First-principles data

compound  space group  theory  remark  result
Mg14CoZn  Amm2  r2SCAN  -  magnetic moment 1.49 μB per formula unit
La2BeB7  Pnma  r²SCAN+rVV10  -  magnetic moment 0.00 μB/formula unit
BaSi3  P6_3/mmc  r²SCAN+rVV10  -  magnetic moment per formula unit 0.00 μB
Ca5VO6  C2/m  PBEsol+SOC  not the ground state  magnetic moment 3.0 μB/formula unit
nickel(II) chromate (NiCrO4)  Cmcm  PBE  other calculations of this phase find no net moment  total spin moment 2.00 μB per formula unit
Ti3NbLi4  Im-3m  PBEsol  another spin order may be lower  total magnetic moment 0.52 μB/formula unit
Ba2BiTaO6  R-3  r2SCAN  -  magnetic moment per formula unit 0.00 μB
UAl2  Fd-3m  HISS  other calculations of this phase find no net moment  total magnetic moment 3.17 μB/formula unit
BaLa3Sb3  R3c  r2SCAN  the magnetic order is undecided  total magnetic moment per formula unit 1.13 μB
K2SeS4  Pnma  r2SCAN  -  net magnetic moment 0.00 μB/formula unit
NbTeF2  R-3  r²SCAN+rVV10  the magnetic order is undecided  magnetic moment per formula unit 0.17 μB
Ni2FeSe4  C2/m  r2SCAN  -  magnetic moment 1.77 μB/formula unit
CaFe2P2  I4/mmm  PBE  -  magnetic moment 0.00 μB per formula unit
Ba2PdOsO6  C2/m  r2SCAN  -  net magnetic moment 0.00 μB per formula unit
Y3Rh4  R-3  r2SCAN  -  net moment 0.00 μB/formula unit
2H-barium manganese trioxide  P6_3/mmc  HSE06  -  total magnetic moment per formula unit 0.00 μB
SnSi9  C2/m  r2SCAN  -  net moment 0.00 μB/formula unit
BaCaRuInO6  F-43m  MVS  not the ground state  magnetic moment 3.00 μB/formula unit
HfPt6In  Fm-3m  r2SCAN  -  magnetic moment 0.00 μB/formula unit
DyCu2Pb  Fm-3m  PBEsol+U  another spin order may be lower  net magnetisation per formula unit 4.81 μB
MnFeTiO5  Cm  HSE06  -  total spin moment 0.00 μB per formula unit
WCl2F  Cmcm  r²SCAN+U+rVV10  -  total spin moment 0.00 μB/formula unit
Sr2MnRhO6  Cmc2_1  r2SCAN  -  magnetic moment 2.0 μB/formula unit
Ca3LaIr  Pm-3m  r2SCAN  the magnetic order is undecided  total magnetic moment 0.13 μB per formula unit
YInS2  R-3m  r2SCAN  -  total magnetic moment 0.00 μB/formula unit
CaCNi3  Pm-3m  PBE  -  net moment 0.37 μB/formula unit
Bi2RuFeO6  C2/m  LDA (VWN)  another spin order may be lower  net magnetic moment 4.53 μB/formula unit
pseudobrookite-type Ga2TiO5  -  r2SCAN  -  net magnetic moment 0.00 μB per formula unit
MoCuAl2  P4/mmm  r2SCAN  other calculations of this phase find no net moment  magnetic moment per formula unit 0.62 μB
Ni3Be2Zn3  P4/mmm  r2SCAN  -  total spin moment 0.00 μB/formula unit
AgMn2TlTe4  I-42m  LDA  -  magnetic moment 0.00 μB per formula unit
CaNi2Be2  I4/mmm  r2SCAN  -  total spin moment 0.00 μB/formula unit